Calculated properties

At the r2SCAN level, SmTiO$_{3}$Cl (C2/m) shows a vibrational free energy F$_{vib}$ at T = 50 K of 59 meV atom⁻¹, a vibrational free energy F$_{vib}$ at T = 100 K of 56 meV atom⁻¹, a vibrational free energy F$_{vib}$ at T = 200 K of 45 meV atom⁻¹, a vibrational free energy F$_{vib}$ at T = 298 K of 25 meV atom⁻¹, a vibrational free energy F$_{vib}$ at T = 600 K of -72 meV atom⁻¹ and a vibrational free energy F$_{vib}$ at T = 1000 K of -258 meV atom⁻¹.
At the r²SCAN+rVV10 level, PdGeO4 (C2/m) shows a vibrational free energy F$_{vib}$ at T = 50 K of 80 meV atom⁻¹, a vibrational free energy F$_{vib}$ at T = 100 K of 79 meV atom⁻¹, a vibrational free energy F$_{vib}$ at T = 200 K of 74 meV atom⁻¹, a vibrational free energy F$_{vib}$ at T = 298 K of 62 meV atom⁻¹, a vibrational free energy F$_{vib}$ at T = 600 K of -7 meV atom⁻¹ and a vibrational free energy F$_{vib}$ at T = 1000 K of -153 meV atom⁻¹.
At the r2SCAN level, Zn$_{2}$SiO$_{5}$ (Imm2) shows a vibrational free energy F$_{vib}$ at T = 50 K of 79 meV atom⁻¹, a vibrational free energy F$_{vib}$ at T = 100 K of 77 meV atom⁻¹, a vibrational free energy F$_{vib}$ at T = 200 K of 67 meV atom⁻¹, a vibrational free energy F$_{vib}$ at T = 298 K of 51 meV atom⁻¹, a vibrational free energy F$_{vib}$ at T = 600 K of -32 meV atom⁻¹ and a vibrational free energy F$_{vib}$ at T = 1000 K of -196 meV atom⁻¹.
At the r2SCAN level, La$_{2}$Hf$_{2}$O$_{5}$S$_{2}$ (I4/mmm) shows a vibrational free energy F$_{vib}$ at T = 50 K of 52 meV atom⁻¹, a vibrational free energy F$_{vib}$ at T = 100 K of 50 meV atom⁻¹, a vibrational free energy F$_{vib}$ at T = 200 K of 38 meV atom⁻¹, a vibrational free energy F$_{vib}$ at T = 298 K of 17 meV atom⁻¹, a vibrational free energy F$_{vib}$ at T = 600 K of -87 meV atom⁻¹ and a vibrational free energy F$_{vib}$ at T = 1000 K of -282 meV atom⁻¹.
At the r2SCAN level, Li$_{16}$Ta$_{2}$ON$_{8}$ (R$\bar{3}$) shows a vibrational free energy F$_{vib}$ at T = 50 K of 79 meV atom⁻¹, a vibrational free energy F$_{vib}$ at T = 100 K of 78 meV atom⁻¹, a vibrational free energy F$_{vib}$ at T = 200 K of 73 meV atom⁻¹, a vibrational free energy F$_{vib}$ at T = 298 K of 62 meV atom⁻¹, a vibrational free energy F$_{vib}$ at T = 600 K of -7 meV atom⁻¹ and a vibrational free energy F$_{vib}$ at T = 1000 K of -152 meV atom⁻¹.
According to r²SCAN+rVV10, chalcopyrite AgInSe$_{2}$ (I$\bar{4}$2d) has a vibrational free energy F$_{vib}$ at T = 50 K of 21 meV atom⁻¹, a vibrational free energy F$_{vib}$ at T = 100 K of 13 meV atom⁻¹, a vibrational free energy F$_{vib}$ at T = 200 K of -17 meV atom⁻¹, a vibrational free energy F$_{vib}$ at T = 298 K of -57 meV atom⁻¹, a vibrational free energy F$_{vib}$ at T = 600 K of -226 meV atom⁻¹ and a vibrational free energy F$_{vib}$ at T = 1000 K of -509 meV atom⁻¹.
At the r2SCAN level, SrLaAlO$_{4}$ (I4mm) shows a vibrational free energy F$_{vib}$ at T = 50 K of 62 meV atom⁻¹, a vibrational free energy F$_{vib}$ at T = 100 K of 60 meV atom⁻¹, a vibrational free energy F$_{vib}$ at T = 200 K of 51 meV atom⁻¹, a vibrational free energy F$_{vib}$ at T = 298 K of 34 meV atom⁻¹, a vibrational free energy F$_{vib}$ at T = 600 K of -55 meV atom⁻¹ and a vibrational free energy F$_{vib}$ at T = 1000 K of -228 meV atom⁻¹.
At the r²SCAN+rVV10 level, FeIn$_{2}$Se$_{4}$ (I$\bar{4}$2m) shows a vibrational free energy F$_{vib}$ at T = 50 K of 25 meV atom⁻¹, a vibrational free energy F$_{vib}$ at T = 100 K of 19 meV atom⁻¹, a vibrational free energy F$_{vib}$ at T = 200 K of -5 meV atom⁻¹, a vibrational free energy F$_{vib}$ at T = 298 K of -40 meV atom⁻¹, a vibrational free energy F$_{vib}$ at T = 600 K of -193 meV atom⁻¹ and a vibrational free energy F$_{vib}$ at T = 1000 K of -454 meV atom⁻¹.
According to r2SCAN, ScCr6Ge6 (Amm2) has a vibrational free energy F$_{vib}$ at T = 50 K of 35 meV atom⁻¹, a vibrational free energy F$_{vib}$ at T = 100 K of 32 meV atom⁻¹, a vibrational free energy F$_{vib}$ at T = 200 K of 16 meV atom⁻¹, a vibrational free energy F$_{vib}$ at T = 298 K of -10 meV atom⁻¹, a vibrational free energy F$_{vib}$ at T = 600 K of -132 meV atom⁻¹ and a vibrational free energy F$_{vib}$ at T = 1000 K of -354 meV atom⁻¹.
According to r²SCAN+rVV10, Ag3Cr(NH3)6(CN)6·2H2O (P-1) has a vibrational free energy F$_{vib}$ at T = 50 K of 199 meV atom⁻¹, a vibrational free energy F$_{vib}$ at T = 100 K of 197 meV atom⁻¹, a vibrational free energy F$_{vib}$ at T = 200 K of 188 meV atom⁻¹, a vibrational free energy F$_{vib}$ at T = 298 K of 173 meV atom⁻¹, a vibrational free energy F$_{vib}$ at T = 600 K of 103 meV atom⁻¹ and a vibrational free energy F$_{vib}$ at T = 1000 K of -31 meV atom⁻¹.